1. Cu3TaSe2S2 in Cmm2, at 600 K: r2SCAN lattice thermal conductivity (κl) along [100] 2.5 W/(m·K), lattice thermal conductivity along the b axis 2.3 W/(m·K), c-axis lattice thermal conductivity 2.3 W/(m·K)
2. intermetallic Mg3HfCo8 in R3m: r2SCAN Hf-site μ_spin magnitude (incl. SOC) 0.36 Bohr magnetons, net spin magnetisation including spin-orbit coupling 11.56 μB per formula unit
3. CsLiHgS2 in Cmme, Hg on Cs's site: r²SCAN+rVV10 with HSE06 band edges full width at half maximum of the emission band at 300 K for electron capture at charge +1 0.64 eV
4. Heusler MnNi2Sb in Fm-3m, under uniaxial strain of -1% in the [001] direction: LDA calculated E_gap 0.00 eV